Computed values

Q: What does DFT-r2SCAN give for Rb$_2$Te$_2$O$_7$ (Pbam, no. 55)?
A: The energy above hull is 0.0 meV/atom, the cohesive energy is 3.71 eV/atom, the density is 5.26 g/cm³ and the formation energy with spin-orbit coupling is -1.337 eV/atom.

Q: What does r2SCAN+U+rVV10 give for potassium manganese chloride (K$_2$Mn$_3$Cl$_8$) (C2/m, no. 12)?
A: The energy above hull is 25 meV/atom and the density is 2.52 g/cm³.

Task: estimate the DFT-r2SCAN result for Li2BaSbH (Cmcm).
Answer: energy above hull 29 meV/atom, cohesive energy 2.86 eV/atom, density 4.21 g/cm³ and formation energy with spin-orbit coupling -0.849 eV/atom

Task: estimate the r2SCAN+rVV10 result for TlLaGeS$_4$ (P2$_1$/m, no. 11).
Answer: energy above hull 0.0 meV/atom, cohesive energy 4.52 eV/atom, density 5.01 g/cm³ and formation energy with spin-orbit coupling -1.216 eV/atom

Q: What does r2SCAN+U+rVV10 give for Co(N2H5)2(SO4)2 (P-1) (remark: One compound that might be among its lowest competing phases, Co9S8 (structure by analogy, space group C222, with 34 atoms in its primitive cell), went uncalculated, so the energy above the hull may be too low)?
A: The energy above hull is 87 meV/atom.

Q: What does r2SCAN+U give for lanthanum molybdenum oxide (La$_2$Mo$_2$O$_7$) (Pnnm, no. 58)?
A: The energy above hull is 67 meV/atom and the density is 6.56 g/cm³.

Task: estimate the r2SCAN+rVV10 result for SbOF$_3$ (Cmcm, no. 63).
Answer: energy above hull 23 meV/atom, cohesive energy 3.82 eV/atom, density 5.08 g/cm³ and formation energy with spin-orbit coupling -2.148 eV/atom

Q: What does r2SCAN+U give for NaUTiO5 (C2/c)?
A: The energy above hull is 37 meV/atom and the density is 5.02 g/cm³.

Task: estimate the DFT-r2SCAN result for Cs2EuP2O7 (#15).
Answer: energy above hull 0.0 meV/atom, cohesive energy 5.21 eV/atom and density 4.72 g/cm³

Q: What does r2SCAN+rVV10 give for potassium lithium indium arsenide (KLiInAs$_2$) (C2/m, no. 12)?
A: The energy above hull is 39 meV/atom, the cohesive energy is 2.85 eV/atom and the density is 4.15 g/cm³.

Q: What does r2SCAN+U give for manganese tin fluoride (MnSn$_2$F$_{11}$) (C2, no. 5)?
A: The energy above hull is 67 meV/atom, the density is 4.67 g/cm³ and the formation energy with spin-orbit coupling is -2.607 eV/atom.

Task: estimate the r2SCAN+rVV10 result for barium lanthanum copper sulfide (BaLaCuS$_3$) (Cmcm, no. 63).
Answer: energy above hull 19 meV/atom, cohesive energy 5.30 eV/atom and density 4.87 g/cm³

Q: What does DFT-r2SCAN give for ScAl3C3 (P63/mmc)?
A: The energy above hull is 0.0 meV/atom, the cohesive energy is 5.87 eV/atom and the density is 3.32 g/cm³.

Task: estimate the DFT-r2SCAN result for Ga2TiF8 (C2/m).
Answer: energy above hull 58 meV/atom, cohesive energy 4.61 eV/atom and density 3.86 g/cm³

Task: estimate the DFT-r2SCAN result for Ba2GeO4 (P21/c).
Answer: energy above hull 0.0 meV/atom, cohesive energy 5.48 eV/atom and density 5.72 g/cm³
Measurements on Ba2GeO4 (orthorhombic, Pnma) find a density of 5.71 g/cm³.

Task: estimate the r2SCAN+rVV10 result for scandium oxybromide (Pmmn, no. 59).
Answer: energy above hull 0.0 meV/atom, cohesive energy 5.93 eV/atom and density 3.87 g/cm³